Formula; Space group; Theory; Remark; Result; lab value
V₂MnFe; Fm3̄m; r2SCAN; -; "density 6.67 g/cm³; energy above competing phases 15 meV/atom; cohesive energy 4.46 eV/atom; states at Fermi level 0.40 per eV per atom"; -
Li4Ag4Sn; I4/mmm; r²SCAN+rVV10; -; "density 6.38 g/cm³; energy above competing phases 44 meV/atom; cohesive energy 2.71 eV/atom; states at Fermi level 0.27 per eV per atom"; -
Cu₂Si₃O₇; P2₁/m; r²SCAN+U+rVV10; -; "density 3.13 g/cm³; energy above competing phases 71 meV/atom"; -
Be₃N₂; P2₁3; r²SCAN+rVV10; -; "density 2.71 g/cm³; cohesive energy 5.33 eV/atom"; Be3N2 (Ia-3): density 2.71 g/cm³ (printed as specific gravity)
ZnSiO₃; P2₁; r2SCAN; -; "density 3.59 g/cm³; energy above competing phases 32 meV/atom; cohesive energy 5.36 eV/atom"; ZnSiO3 (amorphous): density 3.86 g/cm³ (glass)
Li₆Bi₇Te₁₄; P3̄m1; r²SCAN+rVV10; -; "density 6.80 g/cm³; energy above competing phases 22 meV/atom; cohesive energy 2.86 eV/atom; states at Fermi level 0.27 per eV per atom"; -
Ca₄Ir₇As₆; Im3̄m; r2SCAN; -; "density 11.20 g/cm³; energy above competing phases 8 meV/atom; cohesive energy 5.17 eV/atom; states at Fermi level 0.45 per eV per atom"; -
amorphous InTeS (atomic ratio In:Te:S = 13:21:66); -; r²SCAN+rVV10; -; "density 3.814 g/cm³; mean coordination 2.640; mean bond length 2.462 Å"; -
KNi₂Ir₃S₈; C2/m; LDA; -; "density 6.94 g/cm³; energy above competing phases 109 meV/atom; states at Fermi level 0.45 per eV per atom"; -
Ca3ZnZr2Ti2O12; P42; r2SCAN; -; "density 4.65 g/cm³; cohesive energy 6.43 eV/atom"; -
pyrochlore Lu₂Ru₂O₇; -; r2SCAN; -; "density 8.69 g/cm³; energy above competing phases -16 meV/atom; cohesive energy 6.16 eV/atom"; -
LaHfNbO₅; Pbca; r²SCAN+rVV10; -; "density 7.93 g/cm³; energy above competing phases 61 meV/atom; cohesive energy 7.47 eV/atom"; -
amorphous Hf₂₂.₆Si₉.₁Al₂O₆₆.₃; -; r²SCAN+rVV10; a learned potential made the glass; "density 7.179 g/cm³; Young's modulus 123.814 GPa; mean coordination of the cations 5.605; mean bond length 2.000 Å; formation energy -3.463 eV/atom"; -
Th6Mn23; Fm-3m; r2SCAN; -; "density 8.30 g/cm³; energy above competing phases -14 meV/atom; cohesive energy 3.83 eV/atom; states at Fermi level 0.55 per eV per atom"; -
Nb₃P₄; Cm; r²SCAN+rVV10; -; "density 6.01 g/cm³; energy above competing phases 23 meV/atom; cohesive energy 5.89 eV/atom; states at Fermi level 0.17 per eV per atom"; -
Y₂CuAu₃; P4mm; r2SCAN; -; density 11.4 g/cm³; -
CrSiAsO; P4/nmm; r2SCAN; -; density 3.97 g/cm³; -
Cu₃TaSe₂S₂; F4̄3m; r2SCAN; -; "density 5.68 g/cm³; energy above competing phases 2 meV/atom; cohesive energy 4.47 eV/atom"; -
Bi₂TeS₂; P3m1; rev-vdW-DF2; -; "density 6.98 g/cm³; energy above competing phases 19 meV/atom"; -
LaBiO₄; I4₁/a; r2SCAN; elastically unstable; density 7.60 g/cm³; -
Cu2SnTaTe5; C2; r²SCAN+rVV10; -; "density 6.67 g/cm³; energy above competing phases 78 meV/atom; cohesive energy 3.84 eV/atom; states at Fermi level 0.25 per eV per atom"; -
Y2TiN2; Cm; r2SCAN; -; "density 5.42 g/cm³; energy above competing phases 52 meV/atom; cohesive energy 6.06 eV/atom; states at Fermi level 0.34 per eV per atom"; -
Ge₅Si; Pbam; r2SCAN; -; "density 4.72 g/cm³; energy above competing phases 40 meV/atom; cohesive energy 3.97 eV/atom"; -
CuCr₃O₈; C2/m; r²SCAN+U; -; density 4.10 g/cm³; -